Computed values

1. Ca₃Pt₃Cu (space group Cmcm, No. 63): DFT-r2SCAN spectral width of the hyperbolic regime 0.00 eV, ⟨ε_2^inter⟩ (800–2500 nm) 24